tetragonal silicon carbide (P4_2/mnm) by r²SCAN => volume of the unit cell 86.05 Å³, number of formula units Z 4
orthorhombic calcium nitride fluoride (Pmmn) by HSE06 => unit cell volume (8 atoms) 124.8 Å³
CdInAlO4 (R3m) by r²SCAN => unit cell volume (hexagonal axes, 21 atoms) 256.7 Å³, volume per atom 12.22 Å³
tetragonal K2PbSnI6 (P4/mmm) by PET-MAD-S 1.6 (machine-learned potential) => cell volume V (10 atoms) 489.1 Å³, volume per atom 48.91 Å³
cubic Ba2ZrRuO6 (Fm-3m) by PBE => unit cell volume 564.1 Å³, number of formula units Z 4
MgRuCuSi (F-43m) by SCAN => unit cell volume (Z = 4) 205.1 Å³
Rb2Sr8Si3S5 (Fmm2) by r²SCAN => volume of the unit cell (Z = 4) 2275 Å³
PdRuMoO6 (P1) by r²SCAN => volume of the conventional unit cell 826.6 Å³, number of atoms in the cell 72
hexagonal MoReS4 (P-6m2) by rev-vdW-DF2 => conventional cell volume (Z = 1) 105.9 Å³
InVO4 (Cmcm) by LDA => conventional cell volume 315.5 Å³, number of atoms in the cell 24, volume per atom 13.15 Å³
orthorhombic RbTiF5 (Pmmn) by r²SCAN => unit-cell volume (14 atoms) 212.9 Å³, volume per atom 15.21 Å³
rhombohedral YLuSe2F2 (R-3m) by PBEsol => conventional cell volume (hexagonal axes, Z = 3) 362.4 Å³
cubic NaW2O6 (Fm-3m) by PBEsol => cell volume V (Z = 4) 453.9 Å³, volume per atom 12.61 Å³
rock-salt thallium bromide (Fm-3m) by r²SCAN => unit cell volume 298.7 Å³, number of atoms in the cell 8
monoclinic MgCu6O7 (C2/m) by PBEsol => cell volume V (28 atoms) 256.6 Å³
hexagonal LaPdP (P6_3/mmc) by PBEsol => volume of the conventional unit cell 122.4 Å³, number of formula units Z 2
tetragonal Tc3Ni (I4/mmm) by r²SCAN => cell volume 106.4 Å³, number of formula units Z 2, volume per atom 13.30 Å³
cubic LiRa2ReO6 (Fm-3m) by revTPSS => conventional cell volume 565.1 Å³, number of atoms in the cell 40, volume per atom 14.13 Å³
tetragonal CoNiAl2 (P4/mmm) by PBEsol => unit cell volume (Z = 1) 46.08 Å³, volume per atom 11.52 Å³
ZrTi2MoGe2 (P4mm) by PET-MAD-S 1.6 (machine-learned potential) => unit cell volume 100.0 Å³, number of atoms in the cell 6
AlB2-type chromium diboride by PBEsol => volume of the unit cell (3 atoms) 22.16 Å³
orthorhombic Pt3Al5Si (Imm2) by r²SCAN => unit-cell volume 303.1 Å³, number of formula units Z 2
Cs2NdTbTe4 (Pmma) by r²SCAN => unit cell volume 655.2 Å³, number of formula units Z 2
NiGeC (F-43m) by PBE => cell volume (12 atoms) 144.6 Å³, volume per atom 12.05 Å³
tetragonal Zr2Pd3Ag (P4mm) by SevenNet-0 (machine-learned potential) => unit cell volume (6 atoms) 108.0 Å³
monoclinic Mg2TlAl2 (P2/m) by LDA => unit-cell volume (5 atoms) 99.90 Å³
Hf2CO (R-3m) by SevenNet-0 (machine-learned potential) => unit cell volume (hexagonal axes, Z = 3) 144.3 Å³
La3Pd2Zn4 (C2/m) by r²SCAN => cell volume 406.1 Å³, number of atoms in the cell 18, volume per atom 22.56 Å³
GdTeI6 (P1) by r²SCAN => cell volume 373.3 Å³, number of atoms in the cell 8
monoclinic CaCdAl8O14 (C2) by r²SCAN => volume of the conventional unit cell (Z = 2) 589.7 Å³
Sr2ScVO6 (C2/m) by r²SCAN => unit cell volume (20 atoms) 243.8 Å³, volume per atom 12.19 Å³
monoclinic InGaAlBP4 (Cm) by PET-MAD-S 1.6+D3(BJ) (machine-learned potential) => cell volume V (16 atoms) 302.9 Å³, volume per atom 18.93 Å³